{"formula": "Al5P2Sb3", "sg": "I-4m2", "xc": "HSEsol", "cell volume V (20 atoms) [Å³]": 500.9}
{"formula": "SiSe2", "sg": "P3121", "xc": "GGA-PBE", "cell volume V [Å³]": 238.9, "number of atoms in the cell": 9, "volume per atom [Å³]": 26.54}
{"formula": "MoW7", "sg": "P4/mmm", "xc": "GGA-PBEsol", "cell volume V [Å³]": 125.2, "number of atoms in the cell": 8, "volume per atom [Å³]": 15.65}
{"formula": "Ba2Cu3O4Cl2", "sg": "I4/mmm", "xc": "PBE0", "cell volume V [Å³]": 429.4, "number of formula units Z": 2}
{"formula": "silver cadmium iridium hydride AgCdIrH6", "sg": "F-43m", "xc": "vdW-DF2", "cell volume V (36 atoms) [Å³]": 372.9}
{"formula": "zirconium cobalt gallium silicide Zr3Co3GaSi2", "sg": "P-62m", "xc": "r²SCAN", "cell volume V [Å³]": 138.1, "number of formula units Z": 1}
{"formula": "MgLaAgSi2", "sg": "I-4m2", "xc": "r²SCAN", "cell volume V (Z = 2) [Å³]": 204.2}
{"formula": "CrB-type BaPb", "xc": "GGA-PBEsol", "cell volume V [Å³]": 320.3, "number of atoms in the cell": 8}
{"formula": "Ti2CN", "sg": "P3m1", "xc": "r²SCAN", "cell volume V (12 atoms) [Å³]": 118.9}
{"formula": "LiZr3In4 intermetallic", "sg": "P4/mmm", "xc": "r²SCAN", "cell volume V [Å³]": 167.6, "number of atoms in the cell": 8}
{"formula": "tetrataenite (NiFe)", "xc": "vdW-DF2", "cell volume V [Å³]": 24.17, "number of atoms in the cell": 2, "volume per atom [Å³]": 12.09}
{"formula": "In2Ga2PSbAs2", "sg": "Pm", "xc": "GGA-PBEsol", "cell volume V [Å³]": 208.5, "number of formula units Z": 1}
{"formula": "NbPd9Au2 intermetallic", "sg": "I4/mmm", "xc": "r²SCAN", "cell volume V [Å³]": 745.5, "number of formula units Z": 4}
{"formula": "BiCuTeSe", "sg": "R3m", "xc": "GGA-PBEsol", "cell volume V (hexagonal axes, Z = 3) [Å³]": 323.5}
{"formula": "OF2 (oxygen difluoride)", "sg": "Aea2", "xc": "r²SCAN", "cell volume V (Z = 4) [Å³]": 189.1}
{"formula": "strontium molybdenum oxide SrMo2O6", "sg": "Pbcn", "xc": "r²SCAN", "cell volume V (36 atoms) [Å³]": 467.3}
{"formula": "barium gold phosphide BaAu3P", "sg": "Cmcm", "xc": "r²SCAN", "cell volume V (20 atoms) [Å³]": 450.6}
{"formula": "Cu3AsTe4", "sg": "I-42m", "xc": "GGA-PBEsol", "cell volume V (16 atoms) [Å³]": 413.6, "volume per atom [Å³]": 25.85}
{"formula": "strontium hafnium niobium oxide Sr2HfNbO6", "sg": "P4/mmm", "xc": "MACE-MPA-0 (machine-learned potential)", "cell volume V [Å³]": 139.3, "number of atoms in the cell": 10}
{"formula": "LiAgB2Si2", "sg": "P-3m1", "xc": "GGA-PBE", "cell volume V [Å³]": 81.90, "number of atoms in the cell": 6}
{"formula": "Ag3TaSSe3", "sg": "R3m", "xc": "LDA", "cell volume V (hexagonal axes) [Å³]": 637.3, "number of formula units Z": 3}
{"formula": "cadmium zinc tin selenide Cd12Zn3SnSe16", "sg": "I-43m", "xc": "HSEsol", "cell volume V [Å³]": 1746, "number of formula units Z": 2}
{"formula": "Ga3N2As", "sg": "I-4m2", "xc": "r²SCAN", "cell volume V (12 atoms) [Å³]": 174.7}
{"formula": "V2S5", "sg": "Pmmn", "xc": "r²SCAN+D3(BJ)", "cell volume V [Å³]": 342.4, "number of formula units Z": 2}